Calculated properties

Compound  Symmetry  System  Method  Remark  Result
Li2CePN  I4/mcm  -  DFT (r2SCAN)  -  electron mass (in the ab plane) 0.48 m_e; electron mass (along c) 11 m_e
CaLi$_{2}$GeO$_{4}$  I$\bar{4}$2m, no. 121  O vacancy defect (Vac$_{\mathrm{O}}$)  r2SCAN with HSE06 band edges  further charges may be stable  transition level above valence band (+2/+1) 2.14 eV; transition level below conduction band (+2/+1) 4.03 eV; transition level above valence band (+1/0) 2.50 eV; transition level below conduction band (+1/0) 3.68 eV
Ca$_{10}$Sr$_{4}$NaB$_{5}$N$_{15}$  P4/m, no. 83  -  DFT (r2SCAN)  the magnetic order is undecided  largest atomic moment 0.20 μB; magnetisation 0.02 T; size of the spin polarisation at Fermi level 94 %; lead of parallel spins over the best other order 0.0 meV per magnetic atom
Rh-Pt compound RhPt$_{2}$  Immm, no. 71  -  DFT (r2SCAN)  -  bulk modulus 246 GPa
SrYCuS3  Pnma  at 600 K  DFT (r2SCAN)  -  lattice thermal conductivity 1.2 W/(m K); isotopically pure lattice thermal conductivity 1.2 W/(m K); lattice thermal conductivity in 100 nm grains 1.1 W/(m K); lattice thermal diffusivity 0.66 mm²/s; isochoric heat capacity 1.86 MJ/(m³ K); heat capacity weighted anharmonic linewidth percent of frequency 4.7
CuGePS  R3m, no. 160  mobile electrons  r2SCAN + SOC  The undoped crystal's own electrons and holes change the coefficient by 10 μV/K or more up to 10¹⁹ per cm³ at 300 K, up to 10²⁰ at 600 K and up to 10²⁰ at 900 K, and the second set's often at heavier doping and lower temperature too. Those values hang on the gap, and on giving electrons and holes the same relaxation time. r2SCAN usually makes a gap too narrow. HSE06 gives these bands a gap of 0.63 eV  highest power factor over relaxation time (300 K) 12 ×10¹⁰ W/(m K² s); highest power factor over relaxation time (600 K) 41 ×10¹⁰ W/(m K² s); highest power factor over relaxation time (900 K) 83 ×10¹⁰ W/(m K² s)
Mg-Ag-Al compound MgAg$_{6}$Al$_{6}$  P6/mmm, no. 191  -  DFT (r2SCAN)  -  reflectance (450 nm) 72 %; reflectance (550 nm) 72 %; reflectance (633 nm) 69 %; reflectance (650 nm) 68 %
calcium molybdenum oxide (Ca$_{3}$MoO$_{6}$)  R$\bar{3}$, no. 148  (21$\bar{3}$4) surface, outermost layer Ca, subsurface CaO$_{3}$, from the bulk band edges  DFT (r2SCAN)  -  surface ionization energy 5.58 eV
Fe-In compound FeIn$_{2}$  Fmmm, no. 69  -  DFT (r2SCAN)  not the ground state  density of states within about 0.4 eV of the Fermi level 0.481 states/eV per atom; shear modulus (Hill average) 25.28 GPa; Young's modulus (Hill average) 66.60 GPa; highest zone-centre vibration of the computed cell 212.1 cm⁻¹; largest spin moment on one atom 2.686 μB; Poisson's ratio (Hill average) 0.317
iron titanium telluride (FeTiTe)  F$\bar{4}$3m, no. 216  -  r2SCAN+rVV10  with spin-orbit coupling  energy above competing phases 133 meV/atom
FeBON  P4/nmm, no. 129  -  DFT (r2SCAN)  -  plasma frequency 1.54 eV; rms Fermi velocity 2.88 ×10⁵ m/s; resistivity times mean free path 64.0 ×10⁻¹⁶ Ω m²; lowest plasma frequency 0.36 eV; highest plasma frequency 1.87 eV; resistivity times mean free path along best axis 43.3 ×10⁻¹⁶ Ω m²
Nb-Mo-Fe compound Nb$_{4}$MoFe  P4/mmm, no. 123  -  DFT (r2SCAN)  -  plasma frequency 5.14 eV; rms Fermi velocity 4.91 ×10⁵ m/s; resistivity times mean free path 10.4 ×10⁻¹⁶ Ω m²; lowest plasma frequency 3.65 eV; highest plasma frequency 5.74 eV; resistivity times mean free path along best axis 8.31 ×10⁻¹⁶ Ω m²